First-principles data

Crystal  Symmetry  System  Theory  Remark  Result  lab value
amorphous Al–B–Si–O–N (18.4 at.% Al, 13.3 at.% B, 7.4 at.% Si, 57.8 at.% O and 3 at.% N)  -  -  r2SCAN+rVV10  a learned potential made the glass  vibrational entropy at 300 K 1.55 k_B per atom; zero-point energy 107 meV/atom  -
triclinic Ag3Ga2Sn2  P-1  -  r²SCAN  -  energy above hull 132 meV/atom; cohesive energy 2.85 eV/atom; states at Fermi level 0.33 per eV per atom; unenhanced Sommerfeld coefficient 5.46 mJ/(mol K²); density 7.86 g/cm³; formation energy with spin-orbit coupling 0.125 eV/atom  -
Sr3AgBiO6  R-3c  -  r²SCAN  -  isochoric heat capacity (50 K) 65 J/(mol K); isochoric heat capacity (100 K) 135 J/(mol K); isochoric heat capacity (200 K) 207 J/(mol K); isochoric heat capacity (298 K) 238 J/(mol K); isochoric heat capacity (600 K) 264 J/(mol K); isochoric heat capacity (1000 K) 271 J/(mol K)  -
monoclinic TlPdNpTe3  P2_1/m  -  r2SCAN+rVV10  -  energy above hull 96 meV/atom; cohesive energy 3.92 eV/atom; states at Fermi level 0.40 per eV per atom; unenhanced Sommerfeld coefficient 5.70 mJ/(mol K²); density 8.03 g/cm³; formation energy with spin-orbit coupling -0.665 eV/atom  -
Sr2BiZnO5  Cmc21  -  r²SCAN  -  energy above hull 78 meV/atom; cohesive energy 4.47 eV/atom; states at Fermi level 0.20 per eV per atom; unenhanced Sommerfeld coefficient 4.32 mJ/(mol K²); density 6.77 g/cm³; formation energy with spin-orbit coupling -2.020 eV/atom  -
tetragonal spinel CuRh2O4  -  -  r²SCAN  -  energy above hull 19 meV/atom; cohesive energy 4.59 eV/atom; states at Fermi level 0.33 per eV per atom; unenhanced Sommerfeld coefficient 5.46 mJ/(mol K²); density 7.27 g/cm³  -
BaTiSe3  P63/mmc  -2% uniaxial strain along [0001]  PBEsol+DMFT  -  electronic heat capacity coefficient γ 2.985 mJ/(mol K²)  -
tetragonal CaFeIrGe2  I-4m2  -  PBEsol+DMFT  -  electronic heat capacity coefficient γ 16.935 mJ/(mol K²)  -
hexagonal FeCuSi  P6_3/mmc  -  PBEsol+DMFT  not the ground state  electronic heat capacity coefficient γ 13.593 mJ/(mol K²)  -
Ag7Zn3Al2  P-1  -  r²SCAN  -  energy above hull 67 meV/atom; cohesive energy 2.63 eV/atom; states at Fermi level 0.24 per eV per atom; unenhanced Sommerfeld coefficient 6.8 mJ/(mol K²); density 8.35 g/cm³  -
hexagonal SrIr3B2  P6/mmm  -  r²SCAN  -  energy above hull 34 meV/atom; cohesive energy 6.50 eV/atom; states at Fermi level 0.16 per eV per atom; unenhanced Sommerfeld coefficient 2.28 mJ/(mol K²); density 13.86 g/cm³; formation energy with spin-orbit coupling -0.551 eV/atom  -
LaCuGe3  P2/m  -  r²SCAN  -  energy above hull 47 meV/atom; cohesive energy 4.39 eV/atom; states at Fermi level 0.22 per eV per atom; unenhanced Sommerfeld coefficient 2.55 mJ/(mol K²); density 6.93 g/cm³  -
monoclinic Pd3AgAu4  C2/m  -  r²SCAN  -  energy above hull 31 meV/atom; cohesive energy 3.70 eV/atom; states at Fermi level 0.33 per eV per atom; unenhanced Sommerfeld coefficient 6.32 mJ/(mol K²); density 15.32 g/cm³; formation energy with spin-orbit coupling -0.097 eV/atom  -
tetragonal ordered Mg0.4Cd0.6Se  I-4m2  -  r²SCAN  -  lowest optical phonon at the zone centre (negative if imaginary) 36.66 cm⁻¹; mean Grüneisen parameter at 300 K 0.444; heat capacity at constant pressure at 300 K 47.32 J/(mol K); entropy at 298.15 K 78.60 J/(mol K)  -
hexagonal Hf3Cu2Zn3  P-62m  -  r²SCAN  -  energy above hull 89 meV/atom; cohesive energy 4.08 eV/atom; states at Fermi level 0.78 per eV per atom; unenhanced Sommerfeld coefficient 14.64 mJ/(mol K²); density 10.69 g/cm³; formation energy with spin-orbit coupling -0.165 eV/atom  -
LaMg2Ru  Cmcm  -  r²SCAN  -  energy above hull 29 meV/atom; cohesive energy 3.60 eV/atom; states at Fermi level 0.77 per eV per atom; unenhanced Sommerfeld coefficient 7.24 mJ/(mol K²); density 5.14 g/cm³  -
Ba3Cu2Au4  C2/m  -  r²SCAN  -  energy above hull 28 meV/atom; cohesive energy 3.66 eV/atom; states at Fermi level 0.34 per eV per atom; unenhanced Sommerfeld coefficient 7.29 mJ/(mol K²); density 9.02 g/cm³; formation energy with spin-orbit coupling -0.587 eV/atom  -
monoclinic Y2Co2In  C2/c  -  r²SCAN  -  energy above hull 104 meV/atom; cohesive energy 4.26 eV/atom; states at Fermi level 0.83 per eV per atom; unenhanced Sommerfeld coefficient 9.75 mJ/(mol K²); density 6.68 g/cm³  -
tetragonal Sr4Zn3Sb8  I-42m  -  r2SCAN+rVV10  -  energy above hull 43 meV/atom; cohesive energy 3.02 eV/atom; states at Fermi level 0.56 per eV per atom; unenhanced Sommerfeld coefficient 19.7 mJ/(mol K²); density 5.86 g/cm³; formation energy with spin-orbit coupling -0.678 eV/atom  -
CoPt  P-3m1  -0.5% biaxial strain in the (0001) plane  PBEsol+DMFT  -  electronic heat capacity coefficient γ 43.12 mJ/(mol K²)  -
monoclinic Li4Sr3Ge2N6  C2/m  -  r2SCAN, quasi-harmonic to first order, at constant pressure, with the electrons' part, if any  -  heat capacity at constant pressure at 300 K by r2SCAN 296 J/(mol K)  -
rhombohedral Mn3FeS6  R-3  -  r²SCAN  -  energy above hull 53 meV/atom; cohesive energy 4.00 eV/atom; states at Fermi level 0.31 per eV per atom; unenhanced Sommerfeld coefficient 7.4 mJ/(mol K²); density 3.88 g/cm³  -
tetragonal indium orthoarsenate (InAsO4)  I4_1/amd  -  r²SCAN  -  lowest optical phonon at the zone centre (negative if imaginary) 71.02 cm⁻¹; mean linear thermal expansion coefficient at 300 K 4.912 10⁻⁶/K; mean Grüneisen parameter at 300 K 0.853; heat capacity at constant pressure at 300 K 110.70 J/(mol K); entropy at 298.15 K 117.18 J/(mol K)  InAsO4 (phase not stated): heat capacity = 119.32 J/(mol K) (298 K)
monoclinic CuMn10N8  C2/m  -  r²SCAN  -  energy above hull 80 meV/atom; cohesive energy 4.40 eV/atom; states at Fermi level 0.24 per eV per atom; unenhanced Sommerfeld coefficient 10.6 mJ/(mol K²); density 6.12 g/cm³  -